Simulation summary

## cubic RbCl(110)/tetragonal CuInS2(110) junction
r2SCAN+rVV10 results
work of interfacial separation: 0.438 J/m²
shortest distance across the interface: 2.57 Å
dipole-induced potential shift at the interface: -2.01 eV

## hexagonal Ti2GaC(0001)/ferroelectric orthorhombic ZrO2(100) junction
r2SCAN+rVV10 results
remark: this method failed a lab check: work of separation
work of interfacial separation: 3.44 J/m²

## zircon-type HfSiO4(100)/zircon-type ZrSiO4(100) junction
r2SCAN+rVV10 results
work of interfacial separation: 2.67 J/m²
shortest distance across the interface: 2.11 Å
dipole-induced potential shift at the interface: 0.04 eV

## Tl(0001)–LiYF4(112) interface
r2SCAN+rVV10 results
remark: this method failed a lab check: a work of adhesion's change between two substrates
work of separation (WoS): 0.28 J/m²
work of adhesion Wad (at most 2γ_metal): 0.28 J/m²
Young–Dupré contact angle: 113 °

## P31c Ge3N4(10-10) on R3m MoS2(0001)
r2SCAN+rVV10 results
work of interfacial separation: 0.55 J/m²
shortest distance across the interface: 2.42 Å
dipole-induced potential shift at the interface: 0.84 eV

## cubic ZnSe(100)/rhombohedral LiCoO2(10-14) junction
r2SCAN+rVV10 results
work of interfacial separation: 0.91 J/m²
shortest distance across the interface: 1.98 Å
dipole-induced potential shift at the interface: 0.75 eV

## cubic YMg(100)/cubic IrP3(100) junction
r2SCAN+rVV10 results
remark: this method failed a lab check: work of separation
work of interfacial separation: 4.24 J/m²

## cubic NaF(100)/hexagonal CdSe(11-20) junction
r2SCAN+rVV10 results
work of interfacial separation: 0.231 J/m²
shortest distance across the interface: 2.38 Å
dipole-induced potential shift at the interface: -1.06 eV

## orthorhombic VB(010)/cubic Gd2O3(110) junction
r2SCAN+rVV10 results
remark: this method failed a lab check: work of separation
work of interfacial separation: 1.94 J/m²

## orthorhombic TiSi(210)/cubic PbSe(100) junction
r2SCAN+rVV10 results
remark: this method failed a lab check: work of separation
work of interfacial separation: 0.93 J/m²

## bcc Na(110)/orthorhombic RuB2(100) junction, coincidence cell 3
r2SCAN+rVV10 results
work of interfacial separation: 1.79 J/m²
shortest distance across the interface: 2.76 Å
contact potential difference (CPD): -2.18 eV

## Fm-3m Pb(100) on Pm-3m RbCaF3(100)
r2SCAN+rVV10 results
remark: this method failed a lab check: work of separation
work of interfacial separation: 0.272 J/m²

## Pnma Ir2Si(010) on P21/c TaON(100)
r2SCAN+rVV10 results
remark: this method failed a lab check: work of separation
work of interfacial separation: 1.53 J/m²

## rhombohedral Ba2NF(10-14)/cubic PtP2(100) junction
r2SCAN+rVV10 results
work of interfacial separation: 1.81 J/m²
shortest distance across the interface: 1.67 Å
dipole-induced potential shift at the interface: -4.22 eV

## fluorite-type NiSi2(110)/tetragonal InGaSb2(100) [zincblende (110)] junction
r2SCAN+rVV10 results
remark: this method failed a lab check: work of separation
work of interfacial separation: 1.18 J/m²

## orthorhombic KCuO2(010)/rhombohedral Sb2Te2Se(0001) junction
r2SCAN+rVV10 results
work of interfacial separation: 0.169 J/m²
shortest distance across the interface: 3.48 Å
dipole-induced potential shift at the interface: -1.31 eV